MS-PBEl gives Al2NiPt (I-4m2) a unit cell volume (8 atoms) of 105.8 Å³. DFT (PBEsol) predicts that C4Cr2SiZr (P3m1) has a conventional cell volume of 90.31 Å³, a number of atoms in the cell of 8 and a volume per atom of 11.29 Å³. PET-MAD-S 1.6 (machine-learned potential) predicts that Cs2MgSnCl6 (Fm-3m) has a volume of the conventional unit cell (40 atoms) of 1204 Å³. r²SCAN+U gives TiNb2O5 (P1) a volume of the unit cell of 181.9 Å³ and a number of atoms in the cell of 16. DFT (PBEsol) gives Mg4Sc (I4/m) a conventional cell volume (Z = 2) of 226.3 Å³. PET-OMat-S (machine-learned potential) gives Cl4In2Sn (C2/m) a cell volume V (Z = 2) of 499.7 Å³. PET-OMAD-S (machine-learned potential) predicts that HgSSnTe (Pmm2) has a unit cell volume (Z = 1) of 108.2 Å³. r²SCAN+U+rVV10 predicts that MnVBr6 (R-3) has a unit cell volume (hexagonal axes) of 621.1 Å³, a number of formula units Z of 3 and a volume per atom of 25.88 Å³. HSE06+D3(BJ) gives HfS2Se4Zr2 (P3m1) a unit-cell volume of 206.4 Å³ and a number of atoms in the cell of 9. r²SCAN+rVV10 gives BaSr3Nb2Mo2O12 (P-4) a volume of the conventional unit cell of 261.6 Å³ and a number of formula units Z of 1. r2SCAN meta-GGA predicts that InSnTe2 (R-3m) has a cell volume V (hexagonal axes, Z = 3) of 375.0 Å³ and a volume per atom of 31.25 Å³. MACE-MPA-0 (machine-learned potential) gives VS2 (P42/mnm) a unit-cell volume (6 atoms) of 103.0 Å³. GFN1-xTB (tight binding) predicts that hcp Ir (P6_3/mmc) has a cell volume V (2 atoms) of 30.86 Å³. r²SCAN+rVV10 gives AsK3S11Ta2 (Cc) a volume of the unit cell of 1656 Å³ and a number of formula units Z of 4. DFT (PBE) gives AlLiN4Si2 (Pc) a volume of the conventional unit cell of 158.7 Å³ and a number of formula units Z of 2. vdW-DF-cx predicts that BaCdAu2Ag (F222) has a unit cell volume of 480.7 Å³ and a number of atoms in the cell of 20.